First-principles data

compound, space group, theory, E_f [eV atom⁻¹]
LaBa5Te6, #12, r2SCAN+rVV10, -2.05
MgNiFeO9P2, #62, r2SCAN+U, -2.18